DFT results

* Mg2AgF5 [Cmcm], biaxially strained by +2% in the (001) plane: AM05 calculated smallest valence-to-conduction band gap at the same k-point 2.277 eV